First-principles data

Formula, Symmetry, Method, Result
Hg₂SeS, "P4̄m2, tetragonal", r2SCAN meta-GGA, conventional cell volume (4 atoms) 111.4 Å³
β-PbO2, P42/mnm, DFT-LDA, conventional cell volume (6 atoms) 85.83 Å³
Hg₄ZnSe₄Te, "Imm2, orthorhombic", DFT-LDA, conventional cell volume (20 atoms) 558.5 Å³; volume per atom 27.92 Å³
Y₂NBi, "P4/nmm, tetragonal", optB86b-vdW, conventional cell volume 184.5 Å³; number of formula units Z 2; volume per atom 23.06 Å³